Calculated properties

We ran MACE-MPA-0 (machine-learned potential) on hexagonal CaYPd4Zn2 in No. 187 and found that its incompressibility is 66 GPa.
When TlAg2ZrBr8 in P2/m is calculated with r²SCAN+rVV10, the volume per atom is 30.1 Å^3/atom.
We ran DFT (r2SCAN) on orthorhombic Sr2AuSi3 in No. 69 and found that its ρ × λ (worst axis) is 142 ×10⁻¹⁶ Ω m².
When orthorhombic TmAgS2 in No. 62 is calculated with HSE06 with spin-orbit coupling where it matters, at 300 K (remark: without spin-orbit coupling), the hole density-of-states effective mass (HSE06) is 0.78 m_0.
We ran DFT (r2SCAN) on tetragonal ScRuIrSi2 in No. 119 and found that its R at λ = 450 nm is 40 %, its R at λ = 550 nm is 48 %, its R at λ = 633 nm is 47 % and its R at λ = 650 nm is 47 %.
We ran DFT (r2SCAN) on orthorhombic Sc2ZrO in No. 65 and found that its incompressibility is 101 GPa.
When monoclinic AuBiSb2 in No. 12 is calculated with r²SCAN+rVV10, the number of 5d electrons per gold atom in filled states is 9.6, the barycentre of the filled part of the Au 5d band referenced to the Fermi energy is -4.82 eV, the number of 6s electrons per bismuth atom in filled states is 1.9, the barycentre of the filled part of the Bi 6s band referenced to the Fermi energy is -10.94 eV, the number of 6p electrons per bismuth atom in filled states is 3.2 and the barycentre of the filled part of the Bi 6p band referenced to the Fermi energy is -2.91 eV.
We ran DFT (r2SCAN) on orthorhombic SrCo2Al3 in No. 63 and found that its average atomic basin volume of strontium from Bader analysis is 19.3 Å³, its average atomic basin volume of cobalt from Bader analysis is 23.3 Å³ and its average atomic basin volume of aluminum from Bader analysis is 13.0 Å³.